Computed values

chalcopyrite cadmium germanium phosphide (I-42d), (001) facet, half a layer of P termination above CdGe, from the bulk band edges; HSE06; surface electron affinity 4.04 eV; vs lab value: CdGeP2 (chalcopyrite, I-42d): surface electron affinity 3.98 eV
Ti6Co2Pt (Immm); r2SCAN; interband part of Im ε(ω) at a photon energy of 0.5 eV 72; interband part of Im ε(ω) at a photon energy of 0.75 eV 54; interband part of Im ε(ω) at a photon energy of 1 eV 46; interband part of Im ε(ω) at a photon energy of 1.25 eV 37; interband part of Im ε(ω) at a photon energy of 1.5 eV 34; interband part of Im ε(ω) at a photon energy of 2 eV 28